Computed values

At the DFT-r2SCAN level, hexagonal Al3Rh2FeTi3 (P-62m) shows a volume per atom of 15 Å³ per atom.